- a-Si29.9Ca7.9O51N11.2: r²SCAN+rVV10 (remark: a learned potential made the glass) clamped-ion relative permittivity 2.62, ε_static 6.65
- MnCo3Pt4 (Pmma): r2SCAN shortest Co–Pt bond length 2.61 Å, nearest-neighbour spacing d(Pt–Pt) 2.66 Å, shortest Mn–Pt bond length 2.67 Å
- L12 TiPd3 (Pm-3m), +1.2% biaxial strain in the (111) plane: PBEsol E_strain 5.054 meV per atom, avg. in-plane stress (+ = tension) 4.700 GPa
- PdAu3In3Sn3 (P3m1), neutral Au vacancy (next to 1 Au, 1 In and 6 Sn), 30 atoms per supercell: r2SCAN average outward breathing displacement of the defect's nearest neighbours -0.122 Å, largest host-atom relaxation distance 0.183 Å
- Ba3Sr4O7 (R-3m): HSE06 calculated band-gap energy 4.05 eV
- scheelite-type lithium ytterbium tetrafluoride: r²SCAN and HSE06 electronic contribution to the dielectric constant 2.22, phonon contribution to the static permittivity 5.41, refractive index (RI) 1.49, birefringence magnitude 0.029, reflectivity below the band gap 0.039, electronic polarizability 4.76 Å³ per formula unit
- orthorhombic YFeO3 (Pnma): PBE static εr 54.6
- CrMn2Pt9 (P4/mmm): r2SCAN bulk modulus B 232 GPa
- Fm-3m LaBi(100) on I-42d SiO2(001): r²SCAN+rVV10 shortest distance across the interface 2.22 Å
- BaPtCuGa5 (Imm2): r2SCAN ωp 4.77 eV, square root of the mean-square Fermi velocity 7.02 ×10⁵ m/s, figure of merit ρ0λ 16.2 ×10⁻¹⁶ Ω m², minimum plasma energy ħω_p 4.03 eV, Drude plasma energy (maximum over directions) 5.30 eV, ρ0λ along the best axis 13.2 ×10⁻¹⁶ Ω m²
- K4TiS4 (P42/nmc): r²SCAN+rVV10 shifted to the HSE06 gap refractive index perpendicular to the c axis at 589 nm 2.03, c-axis refractive index at 589 nm 2.02
- BT2 (Pnma), positive charge carriers (holes): r²SCAN with spin–orbit coupling (remark: The holes are so heavy that they may hop rather than move in bands, which the calculation assumes) Seebeck coefficient S at T = 900 K and doping concentration 1e+18 cm⁻³ 840 uV/K, Seebeck coefficient S at T = 900 K and doping concentration 1e+19 cm⁻³ 642 uV/K, Seebeck coefficient S at T = 900 K and doping concentration 1e+20 cm⁻³ 443 uV/K, Seebeck coefficient S at T = 900 K and doping concentration 1e+21 cm⁻³ 244 uV/K
- Ba2YHO3 (P4/nmm): HSE06 calculated minimum direct band gap 4.63 eV, calculated band gap in the presence of spin-orbit coupling 4.58 eV
- TlTmS2 (R-3m): r²SCAN with spin–orbit coupling intrinsic conductivity per unit relaxation time (σ/τ) at T = 900 K 0.00097 ×10¹⁸ per Ω m s
- Ag3MgF6 (P2_1/c), (0 0 1) surface plane, outermost layer 2 F, subsurface AgMg, from the bulk band edges: HSE06 surface IP 7.27 eV
- Ba2BiO2(PO4) (Cmc21): r2SCAN enthalpy of formation -2.64 eV atom⁻¹
- La3S5 (P6_3/mcm): r2SCAN λ_dip (reflectance) 650 nm, reflectivity at the dip 17 %
- Ca2RhAl3 (R-3m), La at the Ca position, 1 in every 8 substituted: HSE06 (remark: doubtful: it includes the strain energy of another functional's geometry) substitution energy -0.40 eV
- BaSr4O5 (C2/m), Ba 3d photoelectron line, reference: barium, in space group 229: r2SCAN binding energy with respect to the top of the valence band 777.65 eV, ΔBE -2.85 eV, initial-state contribution to the core-level shift -4.60 eV, core-hole screening contribution to the binding energy shift 1.74 eV
- Cu2Bi2O2SSe (P4mm): HSE06+D3(BJ) elastic constant C13 72.99 GPa, elastic constant C33 122.6 GPa, elastic constant C44 50.39 GPa, VRH Poisson's ratio 0.295
- TlCdSbS3 (Pmn21): r2SCAN calculated density 5.08 g cm⁻³, energy above the convex hull of competing phases 27 meV per atom, cohesion energy 2.95 eV atom⁻¹
- calcium magnesium silicide (Pnma): r²SCAN with spin–orbit coupling (remark: The undoped crystal's own electrons and holes change the coefficient by 10 μV/K or more up to 10¹⁸ per cm³ at 300 K, up to 10¹⁹ at 600 K and up to 10²⁰ at 900 K, and the second set's often at heavier doping and lower temperature too. Those values, of which some even have their sign reversed, hang on the gap, and on giving electrons and holes the same relaxation time. r2SCAN usually makes a gap too narrow. HSE06 gives these bands a gap of 0.29 eV) ratio of c-axis electrical conductivity to relaxation time at 600 K without doping 1.3 ×10¹⁸ per Ω m s, ratio of c-axis electrical conductivity to relaxation time at 900 K without doping 3.9 ×10¹⁸ per Ω m s
- Ca2TaWO6 (P2_1/c), T/K = 300: r²SCAN+U third-order force as a percentage of the second-order force for classical thermal displacements 16, four-phonon percentage of the total scattering rate of heat-carrying phonons 8, percentage of κ_lat carried by phonon coherences 8
- monoclinic As2Te3(001)/triclinic In4Sn3O12(001) junction: r²SCAN+rVV10 work of separation W_sep 0.648 J/m^2, shortest distance across the interface 1.79 Å, interface dipole Δ -0.419 eV